Computed values

Q: What does MACE-MPA-0 (machine-learned potential) give for CaTi4O8 in R-3m?
A: The unit cell volume (hexagonal axes, 39 atoms) is 520.1 Å³ and the volume per atom is 13.34 Å³.

Task: estimate the PBEsol result for CrBO4 in I-4.
Answer: unit-cell volume (12 atoms) 152.2 Å³ and volume per atom 12.68 Å³

Q: What does MACE-MPA-0 (machine-learned potential) give for YbPd2Si2 in I4/mmm?
A: The volume of the unit cell is 173.4 Å³, the number of atoms in the cell is 10 and the volume per atom is 17.34 Å³.

Q: What does revTPSS give for Pd3Sb in Pm-3m?
A: The cell volume V (4 atoms) is 63.32 Å³ and the volume per atom is 15.83 Å³.

Task: estimate the r²SCAN result for Ba6Sr8Ni in R-3.
Answer: conventional cell volume (hexagonal axes, Z = 3) 2573 Å³ and volume per atom 57.17 Å³

Task: estimate the PBE result for SiO2 in Fd-3m.
Answer: volume of the unit cell 415.4 Å³, number of atoms in the cell 24 and volume per atom 17.31 Å³

Q: What does BEEF-vdW give for Mg2STe in R3m?
A: The conventional cell volume (hexagonal axes) is 686.1 Å³ and the number of formula units Z is 6.

Task: estimate the r²SCAN result for YP in Fm-3m.
Answer: unit cell volume 183.4 Å³ and number of formula units Z 4

Task: estimate the HSE06 result for La3PdPt3Ga4 in Imm2.
Answer: unit cell volume (Z = 2) 470.6 Å³ and volume per atom 21.39 Å³

Q: What does PBE+D3(BJ) give for AgGaSeTe in P-6m2?
A: The cell volume (8 atoms) is 206.4 Å³ and the volume per atom is 25.80 Å³.

Q: What does PET-MAD-S 1.6 (machine-learned potential) give for YScAl6 in P4/mmm?
A: The volume of the conventional unit cell (8 atoms) is 145.6 Å³ and the volume per atom is 18.21 Å³.

Q: What does r²SCAN give for CuIn8O8 in Fm-3m?
A: The volume of the conventional unit cell (Z = 4) is 1082 Å³ and the volume per atom is 15.91 Å³.

Task: estimate the vdW-DF3-opt1 result for GaAl3N3As in R3m.
Answer: cell volume V (hexagonal axes, Z = 3) 314.7 Å³

Q: What does r²SCAN-L give for Hf2CoCuGe2 in P3m1?
A: The volume of the unit cell (6 atoms) is 94.47 Å³.

Q: What does PBE give for VMoN2 in P-6m2?
A: The unit cell volume (8 atoms) is 75.21 Å³.

Task: estimate the BEEF-vdW result for Nb8CuNi3In12 in R-3m.
Answer: unit cell volume (hexagonal axes) 1362 Å³ and number of formula units Z 3

Q: What does PET-MAD-S 1.6 (machine-learned potential) give for GaAl2P2As in P3m1?
A: The unit cell volume (6 atoms) is 127.4 Å³.

Task: estimate the r²SCAN+U result for CrAs2O7 in P-1.
Answer: unit-cell volume (20 atoms) 267.0 Å³

Q: What does r²SCAN give for LaRhSiH in P4/nmm?
A: The unit cell volume (Z = 2) is 135.1 Å³.

Task: estimate the HSE06 result for Ta2Mo in Cmcm.
Answer: unit cell volume 204.9 Å³ and number of formula units Z 4

Task: estimate the PBEsol result for In6AlP7 in R3m.
Answer: unit cell volume (hexagonal axes, Z = 3) 1035 Å³

Task: estimate the mBEEF result for SnS in Pm-3m.
Answer: unit cell volume 43.87 Å³ and number of atoms in the cell 2

Task: estimate the r²SCAN result for Ca3(PO4)2 in P2_1/c.
Answer: conventional cell volume 673.9 Å³ and number of atoms in the cell 52

Q: What does PET-OMat-S (machine-learned potential) give for ScBa2BiO6 in P4/mmm?
A: The volume of the unit cell is 155.4 Å³ and the number of atoms in the cell is 10.